We ran r²SCAN on strontium digermanide [R-3m, no. 166] and found that its electrons per atom (filled shells, Ge 4s) is 1.5, its band centre from the Fermi level (filled shells, Ge 4s) is -8.71 eV, its electrons per atom (filled shells, Ge 4p) is 3.1 and its band centre from the Fermi level (filled shells, Ge 4p) is -2.95 eV.

When Y₂Ca₃Sb₃O₁₄ [C2/m, no. 12] is calculated with r²SCAN, the states at Fermi level with spin-orbit coupling is 0.22 per eV per atom.

We ran PBE0 on a pair made of a substitutional germanium impurity at the gallium site and a substitutional carbon impurity at the oxygen site (Ge_Ga–C_O) in beta-gallium oxide [C2/m, no. 12] (remark: C_O–Ge_Ga(+5) may not be converged; the host may rearrange around C_O–Ge_Ga(+5)) and found that its transition level above valence band (+5/+1) is 2.15 eV.

We ran r2SCAN+rVV10 on the (100) surface of Cu(BF4)2 [C2/m] (ending in F over B, F and 2 F, from the bulk band edges) and found that its surface electron affinity is 8.12 eV.

When ordered Hf₂.₅Zr₀.₅N₂ [C2/m, no. 12] is calculated with r²SCAN, the permittivity at 633 nm (ε1) is -0.22 and the permittivity at 633 nm (ε2) is 21.

We ran PBEsol on SrAg2Zn [R-3m] and found that its lowest optical phonon at the zone centre (negative if imaginary) is 61.38 cm⁻¹, its resistivity from phonons at 300 K (in the basal plane) is 8.461 μΩ cm, its resistivity from phonons at 300 K (along c) is 30.97 μΩ cm, its electron-phonon coupling constant λ is 0.395 and its electrons' mean free path at 300 K is 11.37 nm.

We ran r2SCAN+rVV10 on Y₃CaSr₃Te₈ [R-3m, no. 166] and found that its reflectance (450 nm) is 32 %, its reflectance (550 nm) is 22 %, its reflectance (633 nm) is 20 % and its reflectance (650 nm) is 20 %.

We ran r2SCAN+rVV10 on ordered LaI₀.₅Br₂.₅ [Pm, no. 6] and found that its mean Bader charge (La) is 2.00 e, its mean Bader charge (I) is -0.59 e and its mean Bader charge (Br) is -0.68 e.

When Zr₂UF₁₂ [C2/m, no. 12] is calculated with r2SCAN+U, the electrons per atom (filled shells, F 2p) is 5.5 and the band centre from the valence band top (filled shells, F 2p) is -4.37 eV.

We ran r2SCAN+rVV10 on Zr₃S₂SeTe₃ [R3, no. 146] and found that its lowest optical phonon at the zone centre (negative if imaginary) is 72.03 cm⁻¹.

When Cu₂YO₄ [I4₁/a, no. 88] is calculated with HSE06, the sizes of the largest moments within atomic spheres (Cu) is 0.70 μB.

We ran r²SCAN on Ca₄K₂Si₈O₂₁ [P-1, no. 2] and found that its Debye mean of the sound speeds is 4.28 km/s, its highest sound speed in any direction is 7.62 km/s, its lowest sound speed in any direction is 3.42 km/s, its acoustic impedance of a polycrystal is 18.7 MRayl and its least lattice thermal conductivity at 300 K by Cahill's model is 1.16 W/(m K).

We ran r²SCAN on CaMg4S5 [C2/m] and found that its mean Bader charge (Ca) is 1.49 e, its mean Bader charge (Mg) is 1.71 e and its mean Bader charge (S) is -1.67 e.

We ran r²SCAN on ordered Mg₀.₁₈₇₅Zn₀.₈₁₂₅ [Amm2, no. 38] and found that its interband ε2 (0.5 eV) is 225, its interband ε2 (0.75 eV) is 112, its interband ε2 (1 eV) is 55, its interband ε2 (1.25 eV) is 28, its interband ε2 (1.5 eV) is 15 and its interband ε2 (2 eV) is 9.2.

When Rh₆LaSb₄ [P-6m2, no. 187] is calculated with r²SCAN, the mean energy of a set of vacancies is 0.92 eV.

When AlCu₅Si₂ [Pbam, no. 55] is calculated with r²SCAN, the states at the Fermi level per eV per atom of its element (Cu 3d) is 0.097, the states at the Fermi level per eV per atom of its element (Al 3p) is 0.18 and the states at the Fermi level per eV per atom of its element (Si 3p) is 0.37.

When Zn₄Si₂O₉H₂ [Cm, no. 8] is calculated with r²SCAN, the electrons per atom (filled shells, Zn 3d) is 9.9, the band centre from the valence band top (filled shells, Zn 3d) is -3.72 eV, the electrons per atom (filled shells, H 1s) is 0.3, the band centre from the valence band top (filled shells, H 1s) is -5.63 eV, the electrons per atom (filled shells, Si 3p) is 0.9 and the band centre from the valence band top (filled shells, Si 3p) is -4.27 eV.

When TiAl2 [I41/amd] (at 600 K) is calculated with r²SCAN, the median free path (heat carriers) is 11 nm, the median speed (heat carriers) is 3.6 km/s and the median lifetime (heat carriers) is 4.0 ps.

We ran r2SCAN+U on Ac3PuO7 [Cmcm] and found that its computed least direct gap is 1.73 eV and its computed band gap with spin-orbit coupling is 1.71 eV.

When a substitutional manganese impurity at the cobalt site (Mn_Co) (site 3 of 3) in Al₆CuCo₅ [Cmmm, no. 65] (5% Mn-doped) is calculated with BEEF-vdW (remark: doubtful), the net spin moment of the cell is 3.73 μB.

When BaLaB₂O₆ [R-3, no. 148] is calculated with r²SCAN, the site moments (O) is 0.11 μB.

When ordered SnCdS₀.₅Se₁.₅ [R3m, no. 160] is calculated with HSE06, the computed smallest direct gap is 0.615 eV and the hole mass (harmonic mean over directions) is 0.354 m_e.

We ran r²SCAN on Fe₃Si₂ [R-3m, no. 166] and found that its magnetic moment is 1.14 μB per atom.

When the neodymium nitride (210) surface [Fm-3m, no. 225] (outermost layer NdN, subsurface NdN) is calculated with r²SCAN, the outer atoms move out from slab middle (Nd) is -0.12 Å and the outer atoms move out from slab middle (N) is -0.25 Å.